Formula  Symmetry  Theory  Remark  Result
Cd8Se5Te3  No. 156  DFT (PBEsol)  -  cell volume V 485.1 Å³; number of formula units Z 1
zirconium tungstate  No. 31  DFT (r2SCAN)  -  volume of the unit cell (22 atoms) 398.4 Å³; volume per atom 18.11 Å³
β-berlinite (aluminum phosphate)  -  hybrid DFT (HSE06)  -  unit-cell volume 255.5 Å³; number of formula units Z 3
In2S2Te  Immm  PET-OMat-S (machine-learned potential)  -  cell volume V 283.3 Å³; number of atoms in the cell 10
FrNb3O6  R-3  r2SCAN+rVV10  -  conventional cell volume (hexagonal axes) 1037 Å³; number of formula units Z 6; volume per atom 17.28 Å³
WSb2O6  No. 42  optB86b-vdW  -  unit cell volume (36 atoms) 501.5 Å³
VCrMo2N4  P-3m1  DFT (PBE)  doubtful  unit cell volume 74.19 Å³; number of formula units Z 1
CsRbPb2I6  No. 123  DFT (PBEsol)  -  cell volume V 489.5 Å³; number of formula units Z 1
Ca3SnF2  No. 62  DFT (r2SCAN)  -  cell volume 548.6 Å³; number of atoms in the cell 24; volume per atom 22.86 Å³
In2Al3P2As3  No. 160  DFT (r2SCAN)  -  unit cell volume (hexagonal axes) 720.2 Å³; number of atoms in the cell 30
Al5N2P2Sb  R3m  r2SCAN+SOC  -  unit cell volume (hexagonal axes, 30 atoms) 520.9 Å³
PdBi3  No. 204  DFT (r2SCAN)  -  unit-cell volume 965.8 Å³; number of formula units Z 8
MgCdZnTe3  No. 156  DFT (PBEsol)  -  cell volume V 190.8 Å³; number of formula units Z 1; volume per atom 31.80 Å³
La5O2NS4  No. 12  DFT (r2SCAN)  -  conventional cell volume (Z = 4) 1066 Å³; volume per atom 22.20 Å³
ZnHfO3  R-3  rMS-RPBEl  -  volume of the conventional unit cell (hexagonal axes, 30 atoms) 354.6 Å³; volume per atom 11.82 Å³
MnAlSn  No. 107  DFT (r2SCAN)  -  unit cell volume 91.02 Å³; number of atoms in the cell 6
WMoO6  No. 191  PET-OMat-S (machine-learned potential)  -  volume of the conventional unit cell 370.0 Å³; number of formula units Z 3
ruthenium  No. 225  DFT (PBEsol)  -  unit-cell volume 53.61 Å³; number of atoms in the cell 4
LaPdH3  No. 221  DFT (r2SCAN)  -  unit cell volume 56.70 Å³; number of atoms in the cell 5; volume per atom 11.34 Å³
CaCu2Al  No. 166  r2SCAN+D3(BJ)  -  cell volume V (hexagonal axes) 225.1 Å³; number of formula units Z 3
CaZnSi  No. 194  DFT (PBEsol)  -  volume of the conventional unit cell 122.5 Å³; number of formula units Z 2
SrCu2SnSb2  P-3m1  r2SCAN+SOC  -  cell volume V (Z = 1) 149.0 Å³; volume per atom 24.83 Å³
Ga4Al3InAs4Sb4  No. 8  DFT (r2SCAN)  -  conventional cell volume (32 atoms) 870.9 Å³
Cs2Hg6S7  No. 102  HSEsol  -  unit cell volume (30 atoms) 844.5 Å³